Computed values

compound; symmetry; theory; result
Sr2SbCl; I4_1/amd; r2SCAN; "cell volume V 556.2 Å³; number of formula units Z 4"
ScInN2; C2/m; PET-MAD-S 1.6 (machine-learned potential); "cell volume V 191.0 Å³; number of formula units Z 4"
NaMgF3; Pm-3m; r2SCAN; "cell volume V (5 atoms) 58.75 Å³; volume per atom 11.75 Å³"
In2Bi2S5; P-3m1; r2SCAN+D3(BJ); cell volume V (9 atoms) 218.6 Å³
LiCr2N3; Imm2; PBEsol; "cell volume V (Z = 2) 125.4 Å³; volume per atom 10.45 Å³"
LaRh2As2; I4/mmm; r2SCAN; cell volume V (10 atoms) 190.9 Å³
Ru2IrSi3; P4/mmm; LDA; "cell volume V (Z = 1) 75.18 Å³; volume per atom 12.53 Å³"
kaliochalcite (KCu2H3S2O10); -; r2SCAN+U; "cell volume V 379.8 Å³; number of atoms in the cell 36"
K2AlF5·H2O; Cmcm; r2SCAN; "cell volume V 541.2 Å³; number of formula units Z 4"
WFe; Cmmm; PBEsol; cell volume V (12 atoms) 154.7 Å³
cubic perovskite PbSnO3; -; vdW-DF-C09; cell volume V (5 atoms) 69.75 Å³
NaSbTe2; P4/mmm; PBEsol; cell volume V (4 atoms) 117.2 Å³
SiSbTe3; Cm; r2SCAN+rVV10; "cell volume V (Z = 2) 292.6 Å³; volume per atom 29.26 Å³"
Ru2Si3; P-3m1; OFR2; cell volume V (5 atoms) 69.77 Å³
IrAg; P-6m2; PBEsol; "cell volume V 30.45 Å³; number of atoms in the cell 2"
Ga3AlP2Sb2; R3m; vdW-DF2; "cell volume V (hexagonal axes) 658.6 Å³; number of formula units Z 3"
Rh3Ni7; C2/m; MACE-MPA-0 (machine-learned potential); cell volume V (Z = 2) 241.4 Å³
Na2SrSe2; P-3m1; WC; "cell volume V 137.5 Å³; number of atoms in the cell 5; volume per atom 27.50 Å³"
ordered CsI0.75Br0.25; Im-3m; PBE; "cell volume V 784.2 Å³; number of atoms in the cell 16"
BaYHO2; P3_221; r2SCAN; "cell volume V 248.4 Å³; number of atoms in the cell 15; volume per atom 16.56 Å³"
CoNiGe2; Pmc2_1; PET-OMAD-S (machine-learned potential); "cell volume V 103.1 Å³; number of formula units Z 2; volume per atom 12.89 Å³"
Ti3Cu4Ga4; Immm; r2SCAN; "cell volume V 318.3 Å³; number of formula units Z 2"
CaGa2; P6_3/mmc; optB88-vdW; "cell volume V (6 atoms) 130.1 Å³; volume per atom 21.68 Å³"
hexagonal ZrO; -; PBEsol; "cell volume V 75.51 Å³; number of formula units Z 3"